## tetragonal GaZn₂AgS₄ (space group I-42m)
PBEsol results
volume of the unit cell (Z = 2): 320.9 Å³

## fluorite-type CoSi₂ (space group Fm-3m)
RPBE results
unit cell volume (Z = 4): 157.4 Å³

## rhombohedral ScIn₃O₆ (space group R3)
PBE results
cell volume (hexagonal axes, 30 atoms): 391.6 Å³
volume per atom: 13.05 Å³

## tetragonal Cu₂USi₂ (space group I4/mmm)
PBEsol results
volume of the conventional unit cell: 151.1 Å³
number of atoms in the cell: 10

## orthorhombic CdKCs₂Cl₅ (space group Pmc2₁)
r²SCAN+rVV10 results
volume of the unit cell (18 atoms): 606.8 Å³

## tetragonal InZr₂Hf (space group P4/mmm)
AM05 results
unit cell volume: 85.75 Å³
number of atoms in the cell: 4

## orthorhombic Ti₂ScKO₆ (space group Amm2)
SevenNet-l3i5 (machine-learned potential) results
conventional cell volume (Z = 2): 247.1 Å³
volume per atom: 12.36 Å³

## trigonal Ga₆PAs₅ (space group P3m1)
PET-OMat-S (machine-learned potential) results
volume of the conventional unit cell: 279.7 Å³
number of formula units Z: 1

## triclinic Ti₃MgLa₂Ba₂O₁₂ (space group P1)
r²SCAN results
volume of the conventional unit cell (20 atoms): 251.0 Å³

## MgBe2As2 (space group P-3m1)
r²SCAN+rVV10 results
unit cell volume (Z = 1): 78.80 Å³
volume per atom: 15.76 Å³

## cubic AsTe (space group Fm-3m)
PBE results
volume of the unit cell: 207.8 Å³
number of atoms in the cell: 8
volume per atom: 25.97 Å³

## Co5O4(AsO4)2 (space group P-1)
r²SCAN+U results
unit cell volume (Z = 1): 211.3 Å³

## tetragonal RuCaB (space group P4/nmm)
r²SCAN+rVV10 results
unit cell volume: 126.3 Å³
number of atoms in the cell: 6

## orthorhombic ordered Hf₀.₇₅Zr₀.₂₅O₂ (space group Amm2)
SevenNet-l3i5 (machine-learned potential) results
unit cell volume (24 atoms): 273.3 Å³

## orthorhombic ScMg₃Te₄ (space group Cmmm)
r²SCAN results
unit cell volume: 422.6 Å³
number of formula units Z: 2

## rhombohedral SrBaF₂ (space group R-3m)
PET-MAD-S 1.6 (machine-learned potential) results
unit-cell volume (hexagonal axes): 340.8 Å³
number of formula units Z: 3

## cubic NaO (space group Pm-3m)
r²SCAN results
conventional cell volume (2 atoms): 21.84 Å³

## trigonal Ir₇Rh₂C (space group P-3m1)
r²SCAN results
unit cell volume (Z = 1): 133.5 Å³

## monoclinic WRe₄Ta₂ (space group C2/m)
r²SCAN-L results
conventional cell volume (14 atoms): 222.6 Å³
volume per atom: 15.90 Å³

## HgPbSTe (space group R3m)
MACE-MPA-0 (machine-learned potential) results
remark: doubtful: it relaxed to a cell whose proportions differ from the given one's by over 8%
unit cell volume (hexagonal axes): 429.1 Å³
number of atoms in the cell: 12
volume per atom: 35.76 Å³

## cotunnite-type CaH₂
PBEsol results
volume of the conventional unit cell: 136.4 Å³
number of formula units Z: 4

## tetragonal VTaH₃ (space group P4/nmm)
r²SCAN results
unit cell volume (10 atoms): 76.90 Å³

## monoclinic WTi₃ (space group P2₁/m)
r²SCAN results
volume of the unit cell: 134.5 Å³
number of formula units Z: 2

## monoclinic In₂NaCsF₆ (space group Pc)
r²SCAN results
unit cell volume (20 atoms): 342.6 Å³